DFT results

crystal	symmetry	method	result
CoNi₉Ge₂	P4/mmm	r2SCAN	11 component of the elastic stiffness tensor in Voigt notation 309 GPa; 12 component of the elastic stiffness tensor in Voigt notation 166 GPa; 13 component of the elastic stiffness tensor in Voigt notation 167 GPa; 33 component of the elastic stiffness tensor in Voigt notation 302 GPa; 44 component of the elastic stiffness tensor in Voigt notation 121 GPa; 66 component of the elastic stiffness tensor in Voigt notation 126 GPa
Cu₂PdAsSe₄	I-4	r2SCAN	11 component of the elastic stiffness tensor in Voigt notation 77.7 GPa; 12 component of the elastic stiffness tensor in Voigt notation 63.1 GPa; 13 component of the elastic stiffness tensor in Voigt notation 62.3 GPa; 33 component of the elastic stiffness tensor in Voigt notation 89.7 GPa; 44 component of the elastic stiffness tensor in Voigt notation 20.0 GPa; 66 component of the elastic stiffness tensor in Voigt notation 14.2 GPa
U₃F₁₂·H₂O	Cm	r²SCAN+U	46 component of the elastic stiffness tensor in Voigt notation 8.2 GPa
Co₅Ni	P-62m	r2SCAN	11 component of the elastic stiffness tensor in Voigt notation 343 GPa; 12 component of the elastic stiffness tensor in Voigt notation 218 GPa; 13 component of the elastic stiffness tensor in Voigt notation 128 GPa; 33 component of the elastic stiffness tensor in Voigt notation 428 GPa; 44 component of the elastic stiffness tensor in Voigt notation 93.8 GPa
Rb2Sn(PO4)2	P-3	r2SCAN	15 component of the elastic stiffness tensor in Voigt notation 0.5 GPa